First-principles data

1. IrCsO4 (C2/c, monoclinic): r2SCAN shifted to the HSE06 gap index of refraction along b at a wavelength of 589 nm 2.02, index of refraction along c at a wavelength of 589 nm 2.27, n(589 nm) for E ⊥ bc 2.49
2. In(HF2)F2 (C2/c): r2SCAN+rVV10 shifted to the HSE06 gap refractive index at 589 nm at 51° to the c axis 1.46, index of refraction along b at a wavelength of 589 nm 1.47, index of refraction at 589 nm along a principal axis tilted 16° from a 1.52
3. PaYSr2P4 (P2/m, monoclinic): r2SCAN+rVV10 shifted to the HSE06 gap refractive index at 589 nm normal to the ab plane 3.33, index of refraction along b at a wavelength of 589 nm 3.73, refractive index na at 589 nm 3.77
4. PuMnNaCl6 (P-31c, trigonal): r2SCAN+U+rVV10 shifted to the HSE06 gap n(E ⊥ c) at 589 nm 1.73, index of refraction along c at a wavelength of 589 nm 1.69
5. CaMnO3 (P6322): r2SCAN+U shifted to the HSE06 gap n(E ⊥ c) at 589 nm 2.07, index of refraction along c at a wavelength of 589 nm 2.37
6. NbSrLi2F8 (I-4, tetragonal): r2SCAN shifted to the HSE06 gap n(E ⊥ c) at 589 nm 1.52, index of refraction along c at a wavelength of 589 nm 1.54
7. Bi4Ba8O17 (Cm, monoclinic): r2SCAN shifted to the HSE06 gap index of refraction along b at a wavelength of 589 nm 2.34, refractive index at 589 nm at 16° to the c axis 2.56, index of refraction at 589 nm along a principal axis tilted 33° from a 2.54
8. AgTeO3 (P2_1/m, monoclinic): r2SCAN shifted to the HSE06 gap index of refraction along c at a wavelength of 589 nm 2.19, index of refraction along b at a wavelength of 589 nm 2.28, n(589 nm) for E ⊥ bc 2.29
9. Hg2RbCsF8 (I-4, tetragonal): r2SCAN shifted to the HSE06 gap n(E ⊥ c) at 589 nm 2.26, index of refraction along c at a wavelength of 589 nm 1.52
10. KMnGa2(PO4)3·2H2O (C2/c, monoclinic): r2SCAN+U shifted to the HSE06 gap refractive index at 589 nm normal to the ab plane 1.58, refractive index na at 589 nm 1.60, index of refraction along b at a wavelength of 589 nm 1.61
11. Ge2IF3 (C222_1, orthorhombic): r2SCAN+rVV10 shifted to the HSE06 gap refractive index na at 589 nm 2.29, index of refraction along b at a wavelength of 589 nm 2.18, index of refraction along c at a wavelength of 589 nm 2.32
12. AgSi2BO6 (C2/c, monoclinic): r2SCAN shifted to the HSE06 gap index of refraction along b at a wavelength of 589 nm 1.65, refractive index na at 589 nm 1.65, refractive index at 589 nm normal to the ab plane 1.67
13. CoMgBiO5 (P2_1/c, monoclinic): r2SCAN+U shifted to the HSE06 gap index of refraction at 589 nm approximately perpendicular to the bc-plane 2.16, refractive index at 589 nm at 6° to the c axis 2.35, index of refraction along b at a wavelength of 589 nm 2.48
14. Sr2Co(SeO3)3 (P-1): r2SCAN+U shifted to the HSE06 gap index of refraction at 589 nm along a principal axis tilted 45° from a 1.83, n (λ = 589 nm, E at 39° to b) 1.85, refractive index at 589 nm at 44° to the c axis 1.88
15. C8H14ClN3O4 (P-1, triclinic): r2SCAN+rVV10 shifted to the HSE06 gap refractive index at 589 nm at 58° to the c axis 1.55, refractive index at 589 nm at 39° to the c axis 1.67, index of refraction at 589 nm along a principal axis tilted 36° from a 1.77
16. SnPuLiCl6 (P-31c, trigonal): r2SCAN+rVV10 shifted to the HSE06 gap n(E ⊥ c) at 589 nm 1.89, index of refraction along c at a wavelength of 589 nm 1.87
17. C4H9NOS2 (P-1, triclinic): r2SCAN+rVV10 shifted to the HSE06 gap refractive index at 589 nm at 41° to the c axis 1.67, index of refraction at 589 nm along a principal axis tilted 38° from a 1.76, n (λ = 589 nm, E at 41° to b) 1.84
18. Mo2TlO2Cl7 (Pmmn, orthorhombic): r2SCAN+U+rVV10 shifted to the HSE06 gap refractive index na at 589 nm 2.18, index of refraction along b at a wavelength of 589 nm 2.14, index of refraction along c at a wavelength of 589 nm 2.26
19. ScY3O6 (Cmc2_1, orthorhombic): r2SCAN shifted to the HSE06 gap refractive index na at 589 nm 1.97, index of refraction along b at a wavelength of 589 nm 1.96, index of refraction along c at a wavelength of 589 nm 2.01
20. K2Sn2Ge2O7 (P-3m1): r2SCAN shifted to the HSE06 gap n(E ⊥ c) at 589 nm 2.02, index of refraction along c at a wavelength of 589 nm 1.87
21. CdHgRb2Br6 (C2/m, monoclinic): r2SCAN+rVV10 shifted to the HSE06 gap index of refraction along b at a wavelength of 589 nm 2.14, index of refraction at 589 nm along a principal axis tilted 62° from a 2.15, refractive index at 589 nm at 19° to the c axis 2.24
22. SrPuIrO6 (P-31c): r2SCAN shifted to the HSE06 gap n(E ⊥ c) at 589 nm 3.46, index of refraction along c at a wavelength of 589 nm 2.43
23. BiCaS2Cl (C2/m, monoclinic): r2SCAN+rVV10 shifted to the HSE06 gap refractive index at 589 nm at 41° to the c axis 2.37, index of refraction at 589 nm along a principal axis tilted 39° from a 2.64, index of refraction along b at a wavelength of 589 nm 2.77
24. CuC10O2N2H8S2 (P-1): r2SCAN+rVV10 shifted to the HSE06 gap index of refraction at 589 nm along a principal axis tilted 37° from a 1.61, n (λ = 589 nm, E at 39° to b) 2.09, refractive index at 589 nm at 51° to the c axis 2.27
25. BiWO4F (C2/m): r2SCAN shifted to the HSE06 gap+SOC refractive index at 589 nm at 27° to the c axis 1.95, index of refraction at 589 nm along a principal axis tilted 45° from a 1.97, index of refraction along b at a wavelength of 589 nm 1.97
26. KAuH2F8 (C2/m): r2SCAN shifted to the HSE06 gap index of refraction along b at a wavelength of 589 nm 1.56, index of refraction at 589 nm along a principal axis tilted 12° from a 1.58, refractive index at 589 nm at 22° to the c axis 1.63
27. NiP2TeO9 (Pnma, orthorhombic): r2SCAN+U shifted to the HSE06 gap refractive index na at 589 nm 1.75, index of refraction along b at a wavelength of 589 nm 1.73, index of refraction along c at a wavelength of 589 nm 1.70
28. NpNi2NaO6 (R3, rhombohedral): r2SCAN+U shifted to the HSE06 gap n(E ⊥ c) at 589 nm 2.42, index of refraction along c at a wavelength of 589 nm 2.37
29. C16H12CdN10O6 (P-1, triclinic): r2SCAN+rVV10 shifted to the HSE06 gap refractive index at 589 nm at 13° to the c axis 1.53, n (λ = 589 nm, E at 29° to b) 1.92, index of refraction at 589 nm along a principal axis tilted 22° from a 2.36
30. NaInSe2O8 (C2/m, monoclinic): r2SCAN shifted to the HSE06 gap index of refraction at 589 nm along a principal axis tilted 14° from a 1.71, index of refraction along b at a wavelength of 589 nm 1.72, refractive index at 589 nm at 13° to the c axis 1.76
31. Tm2S3 (R-3c): r2SCAN shifted to the HSE06 gap n(E ⊥ c) at 589 nm 2.47, index of refraction along c at a wavelength of 589 nm 2.44
32. MgLi2GeCl6 (R3, rhombohedral): r2SCAN shifted to the HSE06 gap n(E ⊥ c) at 589 nm 1.96, index of refraction along c at a wavelength of 589 nm 1.95